Computed values

ScTiTa2C4 [P2/m, #10] was studied in r²SCAN, where its modulus of the titanium nuclear quadrupole coupling e²Qq/h equals 5.32 MHz and its highest Ti NQR frequency equals 1.02 MHz.